We ran r2SCAN on La$_{6}$NiGe$_{2}$ in No. 189 and found that its energy above hull is 34 meV/atom, its cohesive energy is 4.55 eV/atom, its states at Fermi level is 1.12 per eV per atom, its unenhanced Sommerfeld coefficient is 23.67 mJ/(mol K²) and its density is 6.78 g/cm³.
When Tl$_{2}$AgMnCl$_{6}$ in No. 87 is calculated with r2SCAN+U+rVV10, the energy above hull is 11 meV/atom, the states at Fermi level is 0.12 per eV per atom, the unenhanced Sommerfeld coefficient is 2.7 mJ/(mol K²), the density is 5.25 g/cm³ and the formation energy with spin-orbit coupling is -1.113 eV/atom.
We ran r2SCAN on Ba2Rh3O9 in I23 and found that its energy above hull is 10 meV/atom, its cohesive energy is 4.81 eV/atom, its states at Fermi level is 0.40 per eV per atom, its unenhanced Sommerfeld coefficient is 13.2 mJ/(mol K²) and its density is 5.82 g/cm³.
When Sr$_{3}$Pd$_{2}$Al$_{9}$ in No. 71 is calculated with r2SCAN, the energy above hull is 67 meV/atom, the cohesive energy is 3.72 eV/atom, the states at Fermi level is 0.38 per eV per atom, the unenhanced Sommerfeld coefficient is 12.5 mJ/(mol K²) and the density is 4.04 g/cm³.
When Zr$_{2}$MoPt in No. 123 is calculated with r2SCAN, the energy above hull is 38 meV/atom, the cohesive energy is 6.29 eV/atom, the states at Fermi level is 0.63 per eV per atom, the unenhanced Sommerfeld coefficient is 5.92 mJ/(mol K²), the density is 10.64 g/cm³ and the formation energy with spin-orbit coupling is -0.610 eV/atom.
When HfTaFeCo in No. 216 is calculated with r2SCAN, the energy above hull is 86 meV/atom, the cohesive energy is 6.11 eV/atom, the states at Fermi level is 0.54 per eV per atom, the unenhanced Sommerfeld coefficient is 5.08 mJ/(mol K²), the density is 13.11 g/cm³ and the formation energy with spin-orbit coupling is -0.193 eV/atom.
When Eu2ZnP2 in Cmc21 is calculated with r2SCAN, the energy above hull is 0.0 meV/atom, the cohesive energy is 3.69 eV/atom, the states at Fermi level is 0.15 per eV per atom, the unenhanced Sommerfeld coefficient is 1.75 mJ/(mol K²) and the density is 6.10 g/cm³.
We ran r2SCAN on Hf4C2O in C2/m and found that its energy above hull is 77 meV/atom, its cohesive energy is 7.62 eV/atom, its states at Fermi level is 0.34 per eV per atom, its unenhanced Sommerfeld coefficient is 5.60 mJ/(mol K²), its density is 12.89 g/cm³ and its formation energy with spin-orbit coupling is -1.405 eV/atom.